Computed values

SnGe2C4Si in I-4 / DFT-r2SCAN / volume of the conventional unit cell: 198.9 Å³ / number of formula units Z: 2